Computed values

According to r²SCAN, BaPdGa4 (space group Pmma) has a lightness (L*) of 81, a CIELAB red-green coordinate a* of -2, a yellowness (b*) of -3 and a C* value in CIELAB color space of 4.
According to r²SCAN, Sc3ZnAl (space group Cmcm) has a number of interstitial electrons per formula unit of 0.27.